formula & symmetry & case & functional & remark & result \\
\hline
Ni15 Sb4 Ti1 & P4/mmm & - & DFT-r2SCAN & - & states at the Fermi level per eV per atom of its element (Ti 3d) 0.46; states at the Fermi level per eV per atom of its element (Ni 3d) 0.81; states at the Fermi level per eV per atom of its element (Sb 5s) 0.019; states at the Fermi level per eV per atom of its element (Sb 5p) 0.59 \\
C4 Ta2 Ti3 & C2/m & - & the RPA on the bulk modulus (on r2SCAN's orbitals) & - & bulk modulus by the RPA 229 GPa \\
ordered ZnSe$_{0.5}$S$_{0.5}$ & P$\bar{4}$m2 & - & DFT-r2SCAN & - & field gradient Vzz (Zn) -0.46 ×10²¹ V/m²; field gradient's asymmetry (Zn) 0.81; quadrupole coupling size (Zn) 1.34 MHz; highest NQR line (Zn) 0.367 MHz; field gradient Vzz (Se) 3.17 ×10²¹ V/m²; field gradient's asymmetry (Se) 0.00 \\
Ge4 Mo8 Sc9 Si12 Ti3 & Pm & - & DFT-r2SCAN & - & shear modulus 101 GPa; Young's modulus 249 GPa \\
Hf1 Nb1 Ni2 Si4 & P4mm & - & DFT-r2SCAN & - & mean interband ε2 from 800 to 2500 nm 39 \\
Bi1 Cu1 O1 Te1 & P4/nmm & p-type transport & HSE06 + spin-orbit coupling & - & Seebeck coefficient at 600 K (doping 1e+18 per cm³) -33 μV/K; Seebeck coefficient at 600 K (doping 1e+19 per cm³) 133 μV/K; Seebeck coefficient at 600 K (doping 1e+20 per cm³) 257 μV/K; Seebeck coefficient at 600 K (doping 1e+21 per cm³) 98 μV/K \\
apatite-type Sr$_5$V$_3$O$_{12}$F & - & - & DFT-r2SCAN & - & mean Bader charge (Sr) 1.67 e; mean Bader charge (V) 2.22 e; mean Bader charge (O) -1.18 e; mean Bader charge (F) -0.86 e \\
Ti6CO2 & Pnnm & - & HSE12s & - & density of states within about 0.4 eV of the Fermi level 0.493 states/eV per atom \\
As2 Hf3 Ni4 Sb2 & I$\bar{4}$2m & - & DFT-r2SCAN & - & electron density of states mass 0.46 m_e; effective density of conduction states at 300 K 7.9e+18 per cm³; distance to the next conduction band 0.14 eV; hole mass 0.87 m_e; hole density of states mass 2.5 m_e; effective density of valence states at 300 K 1e+20 per cm³ \\
La2 O4 Se1 Si1 & Pbcm & v$_\text{Si}$ defect & DFT-HSE06 & - & transition level above valence band (-3/-4) 0.65 eV; transition level below conduction band (-3/-4) 3.11 eV \\
cation-ordered rocksalt Li$_3$NbO$_4$ & - & Er$_\text{Li}$ defect & DFT-HSE06 & 4f levels left out & transition level above valence band (+2/+1) 4.21 eV; transition level below conduction band (+2/+1) 1.43 eV; transition level above valence band (+1/0) 4.57 eV; transition level below conduction band (+1/0) 1.07 eV; transition level above valence band (0/-1) 4.87 eV; transition level below conduction band (0/-1) 0.77 eV \\
Cu1 La1 O3 & Ama2 & - & DFT-r2SCAN & - & energy above hull 23 meV/atom; cohesive energy 5.51 eV/atom; density 5.98 g/cm³ \\
Sc1 Ti2 Zn3 & P4/mmm & - & DFT-r2SCAN & - & mean Bader charge (Sc) 1.42 e; mean Bader charge (Ti) 1.09 e; mean Bader charge (Zn) -1.20 e \\
Ni3 Pt2 & I4/mmm & - & DFT-r2SCAN & - & shear modulus 91.5 GPa; Young's modulus 242 GPa; Poisson ratio 0.32; density 14.9 g/cm³; hydrostatic bulk modulus 228 GPa; universal anisotropy index 0.85 \\
Cs2 H6 Na1 Sc1 & Fm$\bar{3}$m & - & DFT-r2SCAN & - & volume 18.2 Å³ per atom \\
Au5 Pd1 Sc6 & Cmmm & - & DFT-r2SCAN & - & absorption of a small sphere in water (400 to 700 nm) 28 μm²/μm³; absorption of a small sphere in water (700 to 1350 nm) 8.4 μm²/μm³ \\